Calculated properties

When Li₂NiGaO₄ in P2/m, monoclinic is calculated with HSE, the calculated direct gap Eg^dir is 2.23 eV.

When BaCoRuAs₂ in I4̄m2, tetragonal is calculated with r²SCAN, the Vzz at the As nucleus is 3.06 ×10²¹ V/m², the (Vxx − Vyy)/Vzz at the As site is 0.76, the As NQCC (absolute value) is 23.0 MHz and the highest NQR transition frequency for As is 12.6 MHz.

We ran r²SCAN on ZnGa2TeSe3 in P1 (remark: signs depend on the cell's orientation) and found that its second harmonic generation (SHG) coefficient d14 is -47.9 pm/V, its second harmonic generation (SHG) coefficient d32 is -11.7 pm/V, its second harmonic generation (SHG) coefficient d11 is -8.18 pm/V, its second harmonic generation (SHG) coefficient d23 is 7.09 pm/V, its second harmonic generation (SHG) coefficient d13 is -6.23 pm/V and its second harmonic generation (SHG) coefficient d12 is 3.98 pm/V.

When the BiTeI/CdPSe₃ vdW heterojunction is calculated with HSE06 with r²SCAN's spin-orbit shift, the calculated energy gap of CdPSe₃ is 2.37 eV and the calculated energy gap of BiTeI is 1.17 eV.

We ran r²SCAN on V₂MoB₂ in P4/mbm, tetragonal (remark: metallic, and in good metals electrons carry most of the heat) and found that its Pugh's ductility index (B/G) is 1.40, its speed of sound (longitudinal) is 8.86 km s⁻¹, its shear sound velocity is 5.36 km s⁻¹, its mean sound velocity vm is 5.92 km s⁻¹, its characteristic Debye temperature Θ is 809 K and its minimum lattice thermal conductivity κ_min is 2.3 W/(m K).

When a TaNb₂Mn₃(110) slab in P4/mmm, tetragonal (4.3 Å thick film) is calculated with AM05, the electron work function is 4.03 eV.

When Rh3InAl2 in P4/mmm is calculated with r²SCAN, the n(Rh 4d) per atom summed over filled states is 8.5, the DOS-weighted average of E − EF over occupied Rh 4d states is -2.92 eV, the n(In 5s) per atom summed over filled states is 0.9, the DOS-weighted average of E − EF over occupied In 5s states is -7.10 eV, the n(In 5p) per atom summed over filled states is 2.0 and the DOS-weighted average of E − EF over occupied In 5p states is -4.27 eV.

We ran r²SCAN+rVV10 on Co2FeRuS5 in I-4 and found that its volume per atom is 15.7 Å3/atom.

We ran r²SCAN on Ba₄PbTi₃O₁₂ in Imm2, orthorhombic and found that its net spin moment is 0.00 Bohr magnetons per atom.

We ran r²SCAN+rVV10 shifted to the HSE06 gap on BiBrCl₂ in Cm, monoclinic and found that its absorption threshold for vertical transitions at α = 1 μm⁻¹ is 3.92 eV, its calculated onset energy in excess of the band gap Eg is 0.11 eV, its absorption threshold for vertical transitions at α = 10 μm⁻¹ is 4.34 eV, its direct optical absorption coefficient α at λ = 589 nm is 0.00 per μm and its theoretical maximum power conversion efficiency of a 0.5 μm thick solar cell from direct absorption is 0.1 %.

We ran r²SCAN on Na5Au3 in I4/mcm and found that its Au–Au nearest-neighbor distance is 2.73 Å, its Na–Na nearest-neighbor distance is 2.73 Å and its Na–Au nearest-neighbor distance is 2.99 Å.

When La on Ba's site in BaCaMgSbP in Cmc21 (in the growth that favours it most) is calculated with r²SCAN+rVV10 with HSE06 band edges, the formation energy (EF = Eg/2) is 0.21 eV.

We ran r²SCAN with HSE06 band edges on the interface between crystalline IrTi and Al₂O₃, interfacial oxygen 2 nm⁻² (remark: a learned potential made the glass; doubtful) and found that its hole injection barrier is 4.07 eV.

We ran r²SCAN on Li6Bi2O7 in P21/c and found that its 6s-projected local density of states at the Fermi level per eV per bismuth atom is 0.045, its 6p-projected local density of states at the Fermi level per eV per bismuth atom is 0.007 and its 2p-projected local density of states at the Fermi level per eV per oxygen atom is 0.032.

When the (1-11) surface of C24H28B2CaN16O2 in P-1 (ending in H (out of CH2) over CN (out of C2H2N), H, C2H2N, CH2 (out of C2H2N), H, C2N, H, CH (out of CH2) and HO, from the bulk band edges) is calculated with r²SCAN+rVV10, the surface electron affinity (EA) is 2.03 eV.

When La_{Bi} in Bi₂P₄O₁₃ in C2/c, monoclinic is calculated with r²SCAN with HSE06 band edges (remark: further charges may be stable), the unpaired electron count at charge +1 is 1 and the unpaired electron count at charge 0 is 0.00.